Calculated properties

According to r2SCAN+rVV10, rhombohedral YScSb2 in R-3m, no. 166 has a plasma energy ħω_p of 2.52 eV, a square root of the mean-square Fermi velocity of 7.22 ×10⁵ m/s, a figure of merit ρ0λ of 56.6 ×10⁻¹⁶ Ω m², a minimum plasma frequency of 2.52 eV, a maximum Drude plasma frequency of 2.54 eV and a figure of merit ρλ along the optimal transport axis of 55.8 ×10⁻¹⁶ Ω m².
At the r2SCAN meta-GGA level, orthorhombic SrAg2InGe in Imm2, no. 44 shows a plasma energy ħω_p of 4.55 eV, a square root of the mean-square Fermi velocity of 6.98 ×10⁵ m/s, a figure of merit ρ0λ of 18.5 ×10⁻¹⁶ Ω m², a minimum plasma frequency of 3.67 eV, a maximum Drude plasma frequency of 5.49 eV and a figure of merit ρλ along the optimal transport axis of 14.7 ×10⁻¹⁶ Ω m².